Simulation summary

PET-OMat-S (machine-learned potential) run on In6P5Sb (P3m1) finished: unit cell volume (Z = 1) = 335.6 Å³, volume per atom = 27.97 Å³
rev-vdW-DF2 run on Al3B5As8 (Pmm2) finished: volume of the unit cell = 337.7 Å³, number of formula units Z = 1
r2SCAN meta-GGA run on VIrGe (F-43m) finished: cell volume V (Z = 4) = 194.8 Å³, volume per atom = 16.23 Å³
r2SCAN meta-GGA run on Ba2CaCu3F14 (C2/c) finished: volume of the conventional unit cell = 1054 Å³, number of formula units Z = 4, volume per atom = 13.17 Å³
r2SCAN meta-GGA run on Pt2Cu5Au (I4/mmm) finished: cell volume V = 213.0 Å³, number of atoms in the cell = 16
GGA-PBEsol run on Sr4As2O (I4/mmm) finished: conventional cell volume = 376.0 Å³, number of atoms in the cell = 14
GGA-PBEsol run on TiGe3N4O2 (P1) finished: unit-cell volume (Z = 1) = 147.5 Å³
GGA-PBEsol run on RuIrCuZn (F-43m) finished: volume of the conventional unit cell = 212.0 Å³, number of atoms in the cell = 16
DFT-LDA run on MgScIrPt (F-43m) finished: unit cell volume = 245.4 Å³, number of formula units Z = 4
GGA-PBEsol run on AgNb2Te4 (C2/m) finished: volume of the unit cell = 339.8 Å³, number of atoms in the cell = 14
r2SCAN meta-GGA run on zinc-blende BP (F-43m) finished: volume of the unit cell = 93.08 Å³, number of atoms in the cell = 8
r2SCAN+U run on rock-salt MnO finished: unit-cell volume = 87.68 Å³, number of formula units Z = 4, volume per atom = 10.96 Å³
HSE12s run on PtAu (Pmmn) finished: unit-cell volume = 65.06 Å³, number of atoms in the cell = 4
r2SCAN meta-GGA run on Hf8V3CrIr4 (Pm-3m) finished: volume of the unit cell = 276.9 Å³, number of formula units Z = 1
r2SCAN+U run on La2MnFeO6 (P-1) finished: cell volume V (20 atoms) = 244.6 Å³, volume per atom = 12.23 Å³
r2SCAN meta-GGA run on ordered AgBSe0.5S1.5 (C2) finished: unit cell volume (16 atoms) = 268.6 Å³
PET-OMat-S (machine-learned potential) run on Ti3V3Tl2C2 (P-4m2) finished: volume of the unit cell = 145.1 Å³, number of atoms in the cell = 10, volume per atom = 14.51 Å³
MACE-MPA-0 (machine-learned potential) run on RuNbN (P3m1) (remark: doubtful: it relaxed to a cell whose proportions differ from the given one's by over 8%) finished: unit-cell volume = 37.04 Å³, number of atoms in the cell = 3
rev-vdW-DF2 run on SnS2 (C2/m) finished: conventional cell volume = 414.6 Å³, number of atoms in the cell = 18, volume per atom = 23.03 Å³
optB88-vdW run on ordered Hg0.25Mg0.75S0.75Se0.25 (P3m1) finished: volume of the unit cell (8 atoms) = 200.8 Å³
r2SCAN meta-GGA run on W3C (R-3c) finished: unit cell volume (hexagonal axes) = 321.6 Å³, number of atoms in the cell = 24
MACE-MPA-0 (machine-learned potential) run on ScNi3PtAu (R3m) finished: volume of the conventional unit cell (hexagonal axes, 18 atoms) = 258.5 Å³
GGA-PBE run on CsKNO8I (I-4m2) finished: unit cell volume = 469.1 Å³, number of atoms in the cell = 24
GGA-PBE run on B2 MgAu (Pm-3m) finished: conventional cell volume (Z = 1) = 36.13 Å³
HSE06 hybrid DFT run on AlBPN (R3m) finished: unit cell volume (hexagonal axes) = 137.0 Å³, number of atoms in the cell = 12, volume per atom = 11.42 Å³
GGA-PBE run on Ni3Al2Sb2 (Cm) finished: unit cell volume = 227.5 Å³, number of atoms in the cell = 14
PET-OMAD-S (machine-learned potential) run on Ca4Zn2N2BiSb (I4/mmm) finished: cell volume V = 392.7 Å³, number of atoms in the cell = 20
r2SCAN+rVV10 run on Bi2GeTe4 (R-3m) finished: unit cell volume (hexagonal axes, Z = 3) = 682.3 Å³
EAM (force field) run on Cu4Pd2Co8NiPt (I4/mmm) (remark: doubtful: it relaxed to a cell whose proportions differ from the given one's by over 8%) finished: volume of the conventional unit cell = 381.4 Å³, number of atoms in the cell = 32, volume per atom = 11.92 Å³
r2SCAN+rVV10 run on Au2O3Se3S (P1) finished: unit cell volume = 1431 Å³, number of atoms in the cell = 72
vdW-DF3-opt2 run on cubic SrTiO3 (Pm-3m) finished: unit cell volume (5 atoms) = 59.65 Å³
r2SCAN meta-GGA run on CoNi3 (R-3m) finished: conventional cell volume (hexagonal axes) = 126.7 Å³, number of atoms in the cell = 12